DFT-r2SCAN gives a H interstitial (Hᵢ) in NaMg₄P₃ in R-3m, rhombohedral a net spin moment change of the simulation cell after inserting one hydrogen atom of 0.00 μB.